Computed values

When CoPt3 (Pm-3m) is measured, the saturation magnetisation is 0.377 T.
Task: estimate the r2SCAN meta-GGA result for CoPt3 in C2/m.
Answer: volume magnetization μ_0M 0.60 T and electron spin polarisation at ε_F -32 %

Task: estimate the r2SCAN meta-GGA result for Ba6Ca5 in Immm.
Answer: volume magnetization μ_0M 0.00 T and electron spin polarisation at ε_F 4 %

Task: estimate the r2SCAN meta-GGA result for Cr₂CoGe (chromium cobalt germanide) in F4̄3m, cubic.
Answer: volume magnetization μ_0M 0.24 T and electron spin polarisation at ε_F 88 %

Q: What does r²SCAN+rVV10 give for Pb2EuS3 in P-3m1?
A: The volume magnetization μ_0M is 0.52 T.

Task: estimate the r²SCAN+rVV10 result for MnTi₅Te₁₀ (manganese titanium telluride) in P1̄, triclinic.
Answer: volume magnetization μ_0M 0.077 T and electron spin polarisation at ε_F -61 %

Task: estimate the r²SCAN+rVV10 result for Ag2PdAuCl8 in P-1.
Answer: volume magnetization μ_0M 0.041 T and electron spin polarisation at ε_F -78 %

Task: estimate the r²SCAN+U result for Sr₃ScV₂O₉ (strontium scandium vanadium oxide) in P3̄m1, trigonal.
Answer: volume magnetization μ_0M 0.065 T and electron spin polarisation at ε_F 100 %

Task: estimate the r2SCAN meta-GGA result for LaYMg intermetallic in I4mm, tetragonal.
Answer: volume magnetization μ_0M 0.089 T and electron spin polarisation at ε_F -8 %

Task: estimate the r2SCAN meta-GGA result for CrFeCo6 in P-6m2.
Answer: volume magnetization μ_0M 1.19 T and electron spin polarisation at ε_F -60 %

Task: estimate the r2SCAN meta-GGA result for Rb₃Na₂PuF₉ (rubidium sodium plutonium fluoride) in P3̄m1, trigonal.
Answer: volume magnetization μ_0M 0.17 T

Measurements on FePt (L1_0, P4/mmm) find a saturation magnetisation of 1.433 T (298 K).
Q: What does r2SCAN meta-GGA give for FePt intermetallic in Pmma, orthorhombic?
A: The volume magnetization μ_0M is 1.51 T and the electron spin polarisation at ε_F is -51 %.

Task: estimate the r²SCAN+rVV10 result for Ba3MnPuS6 in R-3c.
Answer: volume magnetization μ_0M 0.37 T and electron spin polarisation at ε_F 100 %